DFT results

MgSi in Cmcm
functional: r²SCAN
ΔE_hull: 157 meV atom⁻¹
E_coh per atom: 3.19 eV atom⁻¹
DOS at E_F: 0.28 per eV per atom
bare electronic specific heat coefficient γ: 1.32 mJ/(mol K²)
ρ_calc: 2.33 g/cm³

Sr2Pd6P in C2/m
functional: r²SCAN
ΔE_hull: 79 meV atom⁻¹
E_coh per atom: 4.15 eV atom⁻¹
DOS at E_F: 0.46 per eV per atom
bare electronic specific heat coefficient γ: 9.81 mJ/(mol K²)
ρ_calc: 8.42 g/cm³

AuTe2Cl in Cmcm
functional: r²SCAN+rVV10
ΔE_hull: 0.0 meV atom⁻¹
E_coh per atom: 2.88 eV atom⁻¹
DOS at E_F: 0.06 per eV per atom
bare electronic specific heat coefficient γ: 0.52 mJ/(mol K²)
ρ_calc: 7.59 g/cm³
energy of formation including the spin-orbit interaction: -0.344 eV atom⁻¹

BaRh3Ga2 in P6/mmm
functional: r²SCAN
ΔE_hull: 0.0 meV atom⁻¹
E_coh per atom: 4.67 eV atom⁻¹
DOS at E_F: 0.39 per eV per atom
bare electronic specific heat coefficient γ: 5.46 mJ/(mol K²)
ρ_calc: 8.85 g/cm³

BaPd2Al3 in Cmcm
functional: r²SCAN
ΔE_hull: 0.0 meV atom⁻¹
E_coh per atom: 4.24 eV atom⁻¹
DOS at E_F: 0.40 per eV per atom
bare electronic specific heat coefficient γ: 5.70 mJ/(mol K²)
ρ_calc: 5.90 g/cm³

Sr4GeSb in C2/c
functional: r²SCAN
ΔE_hull: 88 meV atom⁻¹
E_coh per atom: 3.05 eV atom⁻¹
DOS at E_F: 0.24 per eV per atom
bare electronic specific heat coefficient γ: 3.42 mJ/(mol K²)
ρ_calc: 3.95 g/cm³
energy of formation including the spin-orbit interaction: -0.780 eV atom⁻¹

ZrNbIn2 in P4/mmm
functional: r²SCAN
ΔE_hull: 66 meV atom⁻¹
E_coh per atom: 4.47 eV atom⁻¹
DOS at E_F: 0.43 per eV per atom
bare electronic specific heat coefficient γ: 4.08 mJ/(mol K²)
ρ_calc: 8.34 g/cm³

Co3Ga4 in R-3m
functional: r²SCAN
ΔE_hull: 34 meV atom⁻¹
E_coh per atom: 3.81 eV atom⁻¹
DOS at E_F: 0.62 per eV per atom
bare electronic specific heat coefficient γ: 10.29 mJ/(mol K²)
ρ_calc: 8.41 g/cm³

Y3In in P63/mmc
functional: r²SCAN
ΔE_hull: 20 meV atom⁻¹
E_coh per atom: 4.04 eV atom⁻¹
DOS at E_F: 0.76 per eV per atom
bare electronic specific heat coefficient γ: 7.16 mJ/(mol K²)
ρ_calc: 5.43 g/cm³

Y3Mg2Cu3 in P6_3/mcm
functional: r²SCAN
ΔE_hull: 30 meV atom⁻¹
E_coh per atom: 3.63 eV atom⁻¹
DOS at E_F: 0.68 per eV per atom
bare electronic specific heat coefficient γ: 12.72 mJ/(mol K²)
ρ_calc: 4.94 g/cm³

ScHf2Te4 in C2/m
functional: r²SCAN+rVV10
ΔE_hull: 9 meV atom⁻¹
E_coh per atom: 5.01 eV atom⁻¹
DOS at E_F: 0.43 per eV per atom
bare electronic specific heat coefficient γ: 7.14 mJ/(mol K²)
ρ_calc: 8.05 g/cm³
energy of formation including the spin-orbit interaction: -1.059 eV atom⁻¹

YPdAg in I4mm
functional: r²SCAN
ΔE_hull: 56 meV atom⁻¹
E_coh per atom: 4.28 eV atom⁻¹
DOS at E_F: 0.51 per eV per atom
bare electronic specific heat coefficient γ: 3.63 mJ/(mol K²)
ρ_calc: 8.33 g/cm³

Nb6CoSn2 in P-62m
functional: r²SCAN
ΔE_hull: 104 meV atom⁻¹
E_coh per atom: 5.65 eV atom⁻¹
DOS at E_F: 0.48 per eV per atom
bare electronic specific heat coefficient γ: 10.26 mJ/(mol K²)
ρ_calc: 8.64 g/cm³
energy of formation including the spin-orbit interaction: -0.119 eV atom⁻¹

ScSe5 in Cmcm
functional: r²SCAN+rVV10
ΔE_hull: 128 meV atom⁻¹
E_coh per atom: 3.65 eV atom⁻¹
DOS at E_F: 0.22 per eV per atom
bare electronic specific heat coefficient γ: 3.12 mJ/(mol K²)
ρ_calc: 4.73 g/cm³

Y2Ga3Sn3 in Pmmm
functional: r²SCAN
ΔE_hull: 89 meV atom⁻¹
E_coh per atom: 3.78 eV atom⁻¹
DOS at E_F: 0.42 per eV per atom
bare electronic specific heat coefficient γ: 7.84 mJ/(mol K²)
ρ_calc: 6.82 g/cm³
energy of formation including the spin-orbit interaction: -0.467 eV atom⁻¹

Ba4Cu3Au in Pmm2
functional: r²SCAN
ΔE_hull: 50 meV atom⁻¹
E_coh per atom: 3.09 eV atom⁻¹
DOS at E_F: 0.71 per eV per atom
bare electronic specific heat coefficient γ: 13.36 mJ/(mol K²)
ρ_calc: 5.81 g/cm³
energy of formation including the spin-orbit interaction: -0.185 eV atom⁻¹

La2Cu3Zn5 in P-4m2
functional: r²SCAN
ΔE_hull: 60 meV atom⁻¹
E_coh per atom: 2.95 eV atom⁻¹
DOS at E_F: 0.70 per eV per atom
bare electronic specific heat coefficient γ: 16.4 mJ/(mol K²)
ρ_calc: 7.15 g/cm³

Ac2Ga2S in R-3m
functional: r²SCAN+rVV10
ΔE_hull: 0.0 meV atom⁻¹
E_coh per atom: 4.79 eV atom⁻¹
DOS at E_F: 0.37 per eV per atom
bare electronic specific heat coefficient γ: 4.30 mJ/(mol K²)
ρ_calc: 7.71 g/cm³
energy of formation including the spin-orbit interaction: -1.419 eV atom⁻¹

Pd2Ag3 in P4/mmm
functional: r²SCAN
ΔE_hull: 39 meV atom⁻¹
E_coh per atom: 3.40 eV atom⁻¹
DOS at E_F: 0.22 per eV per atom
bare electronic specific heat coefficient γ: 2.60 mJ/(mol K²)
ρ_calc: 10.89 g/cm³

BaLaNi10 in Pmmm
functional: r²SCAN
ΔE_hull: 65 meV atom⁻¹
E_coh per atom: 4.43 eV atom⁻¹
DOS at E_F: 0.71 per eV per atom
bare electronic specific heat coefficient γ: 20.2 mJ/(mol K²)
ρ_calc: 8.29 g/cm³

La5Au2N2 in Ima2
functional: r²SCAN+rVV10
ΔE_hull: 62 meV atom⁻¹
E_coh per atom: 5.33 eV atom⁻¹
DOS at E_F: 0.67 per eV per atom
bare electronic specific heat coefficient γ: 14.13 mJ/(mol K²)
ρ_calc: 7.76 g/cm³
energy of formation including the spin-orbit interaction: -1.081 eV atom⁻¹

Mn2FeB2 in Cmmm
functional: r²SCAN
ΔE_hull: 67 meV atom⁻¹
E_coh per atom: 5.01 eV atom⁻¹
DOS at E_F: 0.42 per eV per atom
bare electronic specific heat coefficient γ: 4.95 mJ/(mol K²)
ρ_calc: 6.86 g/cm³

Y3Ag2Al in P4/mmm
functional: r²SCAN
ΔE_hull: 2 meV atom⁻¹
E_coh per atom: 3.99 eV atom⁻¹
DOS at E_F: 0.51 per eV per atom
bare electronic specific heat coefficient γ: 7.14 mJ/(mol K²)
ρ_calc: 5.94 g/cm³

RbScAu2Sb2 in P-3m1
functional: r²SCAN+rVV10
ΔE_hull: 0.0 meV atom⁻¹
E_coh per atom: 3.70 eV atom⁻¹
DOS at E_F: 0.25 per eV per atom
bare electronic specific heat coefficient γ: 3.48 mJ/(mol K²)
ρ_calc: 7.78 g/cm³
energy of formation including the spin-orbit interaction: -0.670 eV atom⁻¹